Computed values

r2SCAN+rVV10 predicts that C4H4IN3 (space group Cmce) has an energy above hull of 257 meV/atom, a cohesive energy of 4.67 eV/atom, a density of 2.57 g/cm³ and a formation energy with spin-orbit coupling of 0.001 eV/atom. DFT-r2SCAN predicts that monoclinic K3Tl2CaO6 (space group C2/m, No. 12) has an energy above hull of 64 meV/atom, a cohesive energy of 3.61 eV/atom, a density of 5.79 g/cm³ and a formation energy with spin-orbit coupling of -1.444 eV/atom. r2SCAN+U gives monoclinic NaTl2WF6 (space group C2/m, No. 12) an energy above hull of 0.0 meV/atom and a density of 7.54 g/cm³. DFT-r2SCAN gives Sr2AgWO6 (space group C2/m) an energy above hull of 74 meV/atom, a cohesive energy of 5.50 eV/atom, a density of 6.78 g/cm³ and a formation energy with spin-orbit coupling of -2.344 eV/atom. DFT-r2SCAN predicts that orthorhombic Ca3FeN3 (space group Cmcm, No. 63) has an energy above hull of 0.0 meV/atom, a cohesive energy of 4.54 eV/atom and a density of 3.40 g/cm³. r2SCAN+rVV10 gives rhombohedral KPbSCl (space group R3m, No. 160) an energy above hull of 76 meV/atom, a cohesive energy of 3.51 eV/atom, a density of 4.53 g/cm³ and a formation energy with spin-orbit coupling of -1.344 eV/atom. r2SCAN+U+rVV10 gives rhombohedral Pb2VCl6 (space group R-3, No. 148) an energy above hull of 57 meV/atom, a density of 4.75 g/cm³ and a formation energy with spin-orbit coupling of -1.341 eV/atom. DFT-r2SCAN predicts that β-Cu2As2O7 has an energy above hull of 58 meV/atom, a cohesive energy of 4.09 eV/atom and a density of 5.03 g/cm³. As measured, Cu2As2O7 (monoclinic) has a density of 4.67 g/cm³. r2SCAN+rVV10 predicts that monoclinic FrSbS2 (space group C2/c, No. 15) has an energy above hull of 31 meV/atom, a density of 4.58 g/cm³ and a formation energy with spin-orbit coupling of -0.826 eV/atom. DFT-r2SCAN predicts that rhombohedral Fr2NaRh3F12 (space group R-3m, No. 166) has an energy above hull of 0.0 meV/atom, a density of 5.55 g/cm³ and a formation energy with spin-orbit coupling of -2.268 eV/atom. r2SCAN+rVV10 predicts that rhombohedral Bi2Sb2Te3Se3 (space group R3m, No. 160) has an energy above hull of 2 meV/atom, a cohesive energy of 2.92 eV/atom, a density of 6.86 g/cm³ and a formation energy with spin-orbit coupling of -0.241 eV/atom. DFT-r2SCAN gives monoclinic Rb2Cu2ThS4 (space group C2/m, No. 12) an energy above hull of 5 meV/atom, a cohesive energy of 4.43 eV/atom, a density of 4.97 g/cm³ and a formation energy with spin-orbit coupling of -1.420 eV/atom. r2SCAN+rVV10 predicts that Ba3BiAs (space group P21/c) has an energy above hull of 36 meV/atom, a cohesive energy of 3.69 eV/atom, a density of 5.57 g/cm³ and a formation energy with spin-orbit coupling of -1.232 eV/atom. DFT-r2SCAN gives orthorhombic K3AgO2 (space group Ibam, No. 72) an energy above hull of 21 meV/atom, a cohesive energy of 2.90 eV/atom and a density of 3.50 g/cm³. In experiments on K3AgO2 (P212121), the density is 3.45 g/cm³ (single crystal). r2SCAN+U predicts that monoclinic RbAcCoO4 (space group P21/m, No. 11) has an energy above hull of 91 meV/atom, a density of 5.41 g/cm³ and a formation energy with spin-orbit coupling of -2.100 eV/atom. r2SCAN+rVV10 gives triclinic C7H7BrN2O (space group P-1, No. 2) an energy above hull of 216 meV/atom, a cohesive energy of 4.89 eV/atom and a density of 1.93 g/cm³. r2SCAN+U+rVV10 gives triclinic TlMoH2Cl8 (space group P-1, No. 2) an energy above hull of 73 meV/atom, a density of 3.56 g/cm³ and a formation energy with spin-orbit coupling of -0.832 eV/atom. DFT-r2SCAN gives rhombohedral Ta2Ru3Si2 (space group R3m, No. 160) an energy above hull of 28 meV/atom, a cohesive energy of 6.92 eV/atom, a density of 11.19 g/cm³ and a formation energy with spin-orbit coupling of -0.620 eV/atom. r2SCAN+rVV10 predicts that AgIn4AlTe8 (space group P-42m) has an energy above hull of 8 meV/atom, a cohesive energy of 3.09 eV/atom, a density of 5.58 g/cm³ and a formation energy with spin-orbit coupling of -0.407 eV/atom. r2SCAN+rVV10 gives triclinic C14H10Br3N5O4 (space group P-1, No. 2) an energy above hull of 245 meV/atom, a cohesive energy of 4.99 eV/atom and a density of 2.12 g/cm³. r2SCAN+U predicts that monoclinic Ba2FeV2O9 (space group P21/m, No. 11) has an energy above hull of 43 meV/atom and a density of 4.58 g/cm³. r2SCAN+U predicts that rhombohedral Li2TlCeBr6 (space group R3, No. 146) has an energy above hull of 50 meV/atom and a density of 4.55 g/cm³. DFT-r2SCAN predicts that orthorhombic GaO (space group Immm, No. 71) has an energy above hull of 73 meV/atom, a cohesive energy of 4.54 eV/atom and a density of 5.32 g/cm³. DFT-r2SCAN predicts that double perovskite NaLaMgWO6 (space group C2/m, No. 12) has an energy above hull of 0.0 meV/atom, a cohesive energy of 6.08 eV/atom, a density of 6.44 g/cm³ and a formation energy with spin-orbit coupling of -2.904 eV/atom. DFT-r2SCAN predicts that Ba2P6O17 (space group P21/c) has an energy above hull of 28 meV/atom, a cohesive energy of 5.45 eV/atom and a density of 2.68 g/cm³. r2SCAN+rVV10 predicts that triclinic C30H26CuN4O4 (space group P-1, No. 2) has an energy above hull of 166 meV/atom, a cohesive energy of 5.18 eV/atom and a density of 1.53 g/cm³. r2SCAN+U+rVV10 gives ScCrO2Cl2 (space group Pmm2) an energy above hull of 53 meV/atom and a density of 3.24 g/cm³. DFT-r2SCAN predicts that tetragonal LiTa3Rh4Sb4 (space group I-42m, No. 121) has an energy above hull of 0.0 meV/atom, a cohesive energy of 5.43 eV/atom, a density of 10.33 g/cm³ and a formation energy with spin-orbit coupling of -0.648 eV/atom. r2SCAN+U gives MgCrV(PO4)2F2 (space group P1) an energy above hull of 42 meV/atom and a density of 3.40 g/cm³. DFT-r2SCAN gives BaCdPH (space group R-3m) an energy above hull of 0.0 meV/atom, a cohesive energy of 2.97 eV/atom and a density of 5.02 g/cm³. DFT-r2SCAN predicts that NaPb2IO6 (space group Fm-3m) has an energy above hull of 31 meV/atom, a cohesive energy of 3.54 eV/atom, a density of 8.06 g/cm³ and a formation energy with spin-orbit coupling of -0.956 eV/atom. r2SCAN+U gives triclinic Li4FeNbTe2O12 (space group P1, No. 1) an energy above hull of 13 meV/atom, a density of 5.10 g/cm³ and a formation energy with spin-orbit coupling of -1.966 eV/atom.